Q: What does DFT-r2SCAN give for SnAu14Ni in Amm2, #38?
A: The resistivity times mean free path along worst axis is 14.4 ×10⁻¹⁶ Ω m².

Task: estimate the DFT-r2SCAN result for HfMgSc2 in R3m, #160.
Answer: resistivity times mean free path along worst axis 64.7 ×10⁻¹⁶ Ω m²

Q: What does DFT-r2SCAN give for Mg6Ca6Sr in Immm, #71?
A: The resistivity times mean free path along worst axis is 20.6 ×10⁻¹⁶ Ω m².

Q: What does DFT-r2SCAN give for AgMg3Ba2Ge4 in P-4m2, #115?
A: The resistivity times mean free path along worst axis is 51.8 ×10⁻¹⁶ Ω m².

Task: estimate the DFT-r2SCAN result for PtCo in Pmma, #51.
Answer: resistivity times mean free path along worst axis 12.1 ×10⁻¹⁶ Ω m² and spin polarisation of current 52 %

Q: What does DFT-r2SCAN give for Rh3Zr2Si in R-3m, #166?
A: The resistivity times mean free path along worst axis is 17.1 ×10⁻¹⁶ Ω m².

Q: What does DFT-r2SCAN give for Al2Ca3Si2 in Immm, #71?
A: The resistivity times mean free path along worst axis is 285 ×10⁻¹⁶ Ω m².

Q: What does DFT-r2SCAN give for LaNi4Pd in Cmmm?
A: The resistivity times mean free path along worst axis is 17.2 ×10⁻¹⁶ Ω m² and the spin polarisation of current is 11 %.

Q: What does DFT-r2SCAN give for Mn3CoNa3S8 in R-3m, #166?
A: The resistivity times mean free path along worst axis is 143 ×10⁻¹⁶ Ω m² and the spin polarisation of current is 31 %.

Task: estimate the DFT-r2SCAN result for RhMnNbTi in P4mm, #99.
Answer: resistivity times mean free path along worst axis 147 ×10⁻¹⁶ Ω m²

Q: What does DFT-r2SCAN give for PdNiTa in Cmcm, #63?
A: The resistivity times mean free path along worst axis is 23.9 ×10⁻¹⁶ Ω m².

Q: What does DFT-r2SCAN give for Co2Fe5 in C2/m, #12?
A: The resistivity times mean free path along worst axis is 11.6 ×10⁻¹⁶ Ω m² and the spin polarisation of current is 71 %.

Task: estimate the DFT-r2SCAN result for SnAu5Y6 in Cmmm, #65.
Answer: resistivity times mean free path along worst axis 24.6 ×10⁻¹⁶ Ω m²

Task: estimate the r²SCAN+U result for CrAg3Br2F6 in P-1, #2.
Answer: resistivity times mean free path along worst axis 165 ×10⁻¹⁶ Ω m²

Q: What does DFT-r2SCAN give for Pd8La3Sr in P3m1, #156?
A: The resistivity times mean free path along worst axis is 27.0 ×10⁻¹⁶ Ω m².